formula & space group & measured & functional & computed direct band gap with SOC [eV] \\
\hline
CsO8Tl5 & C2/m & - & r²SCAN & 0.64 \\
KPo2Y & R-3m & - & r2SCAN+rVV10 & 1.40 \\
CaSn2S4 & Pnma & - & r2SCAN+rVV10 & 1.67 \\
GeHTe & P-1 & - & r2SCAN+rVV10 & 0.41 \\
Ag3IS3Te & R3m & - & r2SCAN+rVV10 & 1.22 \\
Ac2OS2 & P2_1/c & - & r²SCAN & 3.12 \\
HgS & Pm-3n & HgS (P3121): band gap = 2.0 eV (red form) & r2SCAN+rVV10 & 0.07 \\
Tl2PdPt3S6 & P-3m1 & - & r²SCAN & 0.44 \\
AuS3ScSn & Pnma & - & r²SCAN & 1.21 \\
BK2O3Tl & Pmmn & - & r²SCAN & 2.55 \\
Br8Pa2Se & C2/m & - & r2SCAN+rVV10 & 1.08 \\
AuC2LaO6 & C2/c & - & r²SCAN & 4.06 \\
CsRb2Na3I6 & C2/m & - & r2SCAN+rVV10 & 3.93 \\
CaSb2Te4 & R-3m & - & r2SCAN+rVV10 & 0.34 \\